DFT results

SnZnSb2 in I-42d was studied in SevenNet-0+D3(BJ) (machine-learned potential), where its cell volume V equals 501.4 Å³, its number of formula units Z equals 4 and its volume per atom equals 31.34 Å³. Within r2SCAN, AgSrH3 in Pm-3m is found to have a volume of the conventional unit cell (5 atoms) of 62.50 Å³. Within r²SCANh, PtZn8Cd15Mg8O32 in C2/m is found to have a volume of the conventional unit cell of 1435 Å³, a number of atoms in the cell of 128 and a volume per atom of 11.21 Å³. Within HSE06, chalcopyrite MgSiAs2 in I-42d is found to have a unit-cell volume of 374.7 Å³, a number of atoms in the cell of 16 and a volume per atom of 23.42 Å³. AlN in P-6m2 was studied in PBE, where its unit cell volume equals 18.02 Å³ and its number of formula units Z equals 1. Within PBEsol, AlInO3 in Pm-3m is found to have a unit cell volume (5 atoms) of 49.72 Å³. FeYCaBa7 in P-3m1 was studied in r2SCAN, where its unit cell volume equals 1081 Å³ and its number of atoms in the cell equals 20. Np2TlCl7 in C2/m was studied in r²SCAN+U, where its volume of the conventional unit cell (Z = 2) equals 666.4 Å³. Within r2SCAN, EuNaFr2F6 in Fm-3m is found to have a unit cell volume of 780.4 Å³ and a number of atoms in the cell of 40. Within r2SCAN, Cu2Pt8Fe in C2/m is found to have a cell volume V (22 atoms) of 318.3 Å³ and a volume per atom of 14.47 Å³. Al3GaIn4Sb8 in I-4m2 was studied in r2SCAN, where its volume of the unit cell equals 1027 Å³, its number of formula units Z equals 2 and its volume per atom equals 32.11 Å³. Within r²SCAN+D3(BJ)-ATM, V2NaS2O in P4/mmm is found to have a unit cell volume (6 atoms) of 100.9 Å³.